Simulation summary

Compound & Space group & Theory & Width of hyperbolic range [eV] & Mean interband ε2 from 800 to 2500 nm \\
\hline
Rb$_{3}$Ag$_{2}$MgBr$_{9}$ & P$\bar{3}$m1 & r2SCAN+rVV10 & 0.00 & 8.5 \\
Fe6NiPt & Cmmm & r2SCAN & 0.00 & 41 \\
SrIrPdGaSn & P4/nmm & r2SCAN & 0.00 & 33 \\
RbMg$_{4}$Tl$_{5}$ & P4/mmm & r2SCAN & 0.00 & 55 \\
Mg2AuIn2 & I4/mmm & r2SCAN & 0.00 & 52 \\
La4Mg3Al & R-3m & r2SCAN & 0.00 & 31 \\
Co$_{2}$NiCu & P4mm & r2SCAN & 0.00 & 45 \\
SrY$_{4}$Al$_{5}$ & P4/mmm & r2SCAN & 0.00 & 25 \\